Pd3Ta (R-3m) by SevenNet-0 (machine-learned potential) -> unit-cell volume (hexagonal axes) 187.3 Å³, number of atoms in the cell 12
Sc3Fe2AlO9 (Cmmm) by DFT (PBEsol) -> unit cell volume (30 atoms) 288.9 Å³
V2NbSi (Ama2) by HSE06 hybrid DFT -> volume of the unit cell (16 atoms) 222.8 Å³
AlB2-type MnB2 (P6/mmm) by optB86b-vdW -> conventional cell volume 22.83 Å³, number of formula units Z 1, volume per atom 7.610 Å³